* CaAgSnTe3 (space group P2_1/m): r2SCAN+rVV10 NN Ag–Ag separation 2.77 Å, Ag–Te nearest-neighbor distance 2.84 Å, Sn–Te nearest-neighbor distance 3.01 Å, Ca–Te nearest-neighbor distance 3.23 Å
* Li4TaO4 (space group I4/m): r²SCAN Ta 5d electron count per atom (filled states) 2.7, tantalum 5d band centre (filled states only, Fermi level at zero) -3.98 eV, O 2p electron count per atom (filled states) 5.2, oxygen 2p band centre (filled states only, Fermi level at zero) -3.34 eV
* Cu6GaO8Cl (space group Fm-3m): r²SCAN electric field gradient Vzz at Cu -7.11 ×10²¹ V/m², copper electric field gradient (EFG) asymmetry parameter 0.12, unsigned quadrupole coupling constant (QCC) of Cu 37.8 MHz, Cu NQR frequency ν_NQR (highest line) 19.0 MHz, electric field gradient Vzz at Ga 3.57 ×10²¹ V/m², gallium electric field gradient (EFG) asymmetry parameter 0.77
* KPaO3 (space group Pm-3m): HSE computed band gap 5.02 eV